Formula, Space group, Functional, Distance to the next valence band [eV]
K2AuInCl6, P1, r²SCAN+rVV10, 0.14
CsNa₃I₄, "Cmmm, orthorhombic", r²SCAN+rVV10, 0.00
CsYTiS₄, "P2₁/m, monoclinic", r²SCAN+rVV10, 0.16
TlCeCuS₃, "Cmcm, orthorhombic", r2SCAN, 0.00
Ga₂SnI₆, "R3, rhombohedral", r²SCAN+rVV10, 0.87
TlMgInCl₆, "P-31c, trigonal", r²SCAN+rVV10, 0.54
PaBr₄F, "I4/m, tetragonal", r²SCAN+rVV10, 0.25
KTl(SH)₂, "I4/m, tetragonal", r2SCAN, 0.06
Na3Ba3Sb2As, P-62m, r²SCAN+rVV10, 0.30
C₁₆H₁₄N₄O₄, "P-1, triclinic", r²SCAN+rVV10, 0.04
Ag₃TaF₈, "C222, orthorhombic", r²SCAN+rVV10, 0.19
CaAgScTe3, C2/m, r²SCAN+rVV10, 0.27
Ag2MgHgCl6, R3, r2SCAN, 0.00
Zn₄P₆N₁₂S, "I-43m, cubic", r2SCAN, 0.00
C₁₈H₄F₄N₄S₄, "P-1, triclinic", r²SCAN+rVV10, 1.26
Ga₂SbOCl₇, "P2₁/m, monoclinic", r²SCAN+rVV10, 0.00